First-principles data

[DFT-r2SCAN] 4H-silicon carbide (space group P6_3mc, no. 186): unit cell dimension a = 3.077 Å, cell parameter along the c axis = 10.07 Å; vs observed: a = 3.08 Å (4H, may contain about 1 at% Al, X-ray diffraction)
[r2SCAN+rVV10] Ba2Pt4BiSb3 (space group P-4m2, no. 115): spectral extent of optical hyperbolicity = 0.00 eV, absorptive part ε2 of the interband dielectric function averaged from 800 to 2500 nm = 28
[r2SCAN with HSE06 band edges] Y4Zr3O12 (space group P-1, no. 2), point defect Co_Zr, 1a position with (x, y, z) = (0, 0, 0): full width at half maximum of the emission band at room temperature for hole capture at charge -2 = 0.63 eV
[r2SCAN+rVV10] TiSnO3 (space group P21/m): stiffness matrix element C44 = 46.9 GPa, stiffness matrix element C55 = 18.7 GPa, stiffness matrix element C66 = 36.6 GPa, stiffness matrix element C15 = -4.7 GPa, stiffness matrix element C25 = -21.0 GPa, stiffness matrix element C35 = 2.1 GPa
[DD-r2SCANH with spin-orbit coupling] ScSb3Te6 (space group R-3m, no. 166): smallest vertical gap relative to the band gap Eg, both from DD-r2SCANH = 0.10 eV
[DFT-r2SCAN] Y3Ni6Al2 (space group Im-3m, no. 229): Im ε_inter at ħω = 3 eV = 11, Im ε_inter at ħω = 5 eV = 5.8
[r2SCAN+SOC] FeRuP4 (space group P2/m, no. 10) (remark: The undoped crystal's own electrons and holes change the coefficient by 10 μV/K or more up to 10¹⁹ per cm³ at 600 K and up to 10²⁰ at 900 K, and the second set's often at heavier doping and lower temperature too. Those values hang on the gap, and on giving electrons and holes the same relaxation time. r2SCAN usually makes a gap too narrow. HSE06 gives these bands a gap of 1.11 eV): ni(300 K) = 5e+15 cm⁻³, ni(600 K) = 2.3e+18 cm⁻³, ni(900 K) = 2.5e+19 cm⁻³
[DFT-HSE06] SrCa2SnO (space group P4/mmm, no. 123): polycrystalline shear modulus in the Voigt-Reuss-Hill approximation = 45.33 GPa, Young's modulus (Voigt–Reuss–Hill average) = 106.4 GPa, C11 = 101.8 GPa, C12 = 36.22 GPa, C13 = 23.78 GPa, C33 = 118.2 GPa
[DFT-HSE06] BaAsF5 (space group P-1, no. 2): ε_inf = 2.40, index of refraction (n) = 1.55, birefringence δ = 0.076, reflectance in the transparent region below the gap = 0.046, αe = 8.45 Å³ per formula unit
[DFT-r2SCAN] glassy O0.625Al0.25Hf0.125, point defect Ce_Hf, EF = E_VBM, μ_Ce = E(fcc Ce), μ_Hf = E(hcp Hf), energies per atom, average over sites (remark: the same calculation in HSE06 failed its lab check; a learned potential made the glass): ΔEf (charge state +1) = 0.84 eV, ΔEf (charge state 0) = 0.78 eV, ΔEf (charge state -1) = 3.50 eV
[DFT-r2SCAN] K2U2MoO10 (space group P2_1/c, no. 14): mh* (∥ c) = 2.7 m0, b-axis hole effective mass = 32 m0, effective mass of holes normal to the (100) plane = 40 m0
[DFT-r2SCAN] AgAu5Zn3 (space group P6_3/mcm, no. 193): ρλ product along the least favorable axis = 10.7 ×10⁻¹⁶ Ω m²
[r2SCAN+rVV10] Bi2In2Te5 (space group P-3m1, no. 164): N(EF) including spin-orbit coupling = 0.44 per eV per atom
[r2SCAN+U] ZnMoO4 (space group I-4), (100) surface, on: cation: ΔE_ads(H2O) at a metal/metalloid cation site = -0.81 eV, ΔE_ads(NH3) at a metal/metalloid cation site = -1.21 eV, H2O adsorption energy minus NH3 adsorption energy on a metal/metalloid cation = 0.40 eV
[DFT-r2SCAN] LaMgZn (space group P-6m2, no. 187): mean atoms-in-molecules (AIM) basin volume for La = 27.4 Å^3, mean atoms-in-molecules (AIM) basin volume for Mg = 14.1 Å^3, mean atoms-in-molecules (AIM) basin volume for Zn = 34.2 Å^3
[r2SCAN+rVV10] Y6Si2SbTe3 (space group C2/m, no. 12) (remark: metallic, and in good metals electrons carry most of the heat): ratio of bulk modulus to shear modulus = 1.54, compressional wave velocity = 4.78 km/s, shear wave velocity = 2.82 km/s, mean sound velocity vm = 3.13 km/s, θD = 307 K, amorphous limit of the lattice thermal conductivity = 0.63 W m-1 K-1
[DFT-r2SCAN] Nb7Ni6 mu phase: stiffness matrix element C11 = 348 GPa, stiffness matrix element C12 = 138 GPa, stiffness matrix element C13 = 139 GPa, stiffness matrix element C33 = 341 GPa, stiffness matrix element C44 = 78.7 GPa, stiffness matrix element C14 = 3.9 GPa
[DFT-r2SCAN] Ti3Ir2Pt (space group P4/mmm), -1.2% biaxial strain in the (001) plane: unit cell dimension a = 2.853 Å, cell parameter along the c axis = 10.94 Å, density ρ = 13.49 g cm⁻³, mean nearest-neighbor separation = 2.701 Å, minimum first-shell distance around Pt = 2.790 Å, maximum first-shell Pt–neighbour separation r_max = 2.853 Å
[DFT-PBEsol] chalcopyrite lithium thioindate (space group I-42d, no. 122): C13 = 35.30 GPa, C33 = 57.43 GPa, C44 = 25.12 GPa, Poisson's ratio (Hill) = 0.320, vL (polycrystal) = 4.208 km/s, transverse acoustic velocity vT in polycrystalline form = 2.164 km/s
[r2SCAN+rVV10] hexagonal Be (10-10) on trigonal CaIr2P2 (10-10): closest atomic contact across the interface = 2.18 Å, interface dipole potential step ΔV = 1.02 eV
[DFT-HSE06] strontium metaborate (space group Pbcn, no. 60): theoretical direct band gap = 6.94 eV, bandgap calculated with spin–orbit coupling (SOC) = 6.83 eV
[r2SCAN+rVV10] Ag2CdGeTe2Se2 (space group Fmm2, no. 42): mean Ag on-site force constant = 55 N/m, mean Cd on-site force constant = 69 N/m, mean Ge on-site force constant = 169 N/m, mean Te on-site force constant = 115 N/m, mean Se on-site force constant = 114 N/m
[r2SCAN+rVV10] LaMnInTe3 (space group Pnma, no. 62): density of states effective mass for electrons = 3.4 m0, conduction-band effective DOS at room temperature = 1.6e+20 cm⁻³, separation between the lowest conduction band and the next one of the same spin = 0.00 eV, hole effective mass mh* = 1.7 m0, mh* (DOS) = 2.1 m0, effective DOS Nv (T = 300 K) = 7.6e+19 cm⁻³
[r2SCAN+rVV10] RbSbS2 (space group P-1, no. 2), neutral point defect Va_S, 2i site at (0.29, 0.38, 0.62), S-rich conditions: unrelaxed E_form = 2.05 eV, change in total magnetization = 0.0 Bohr magnetons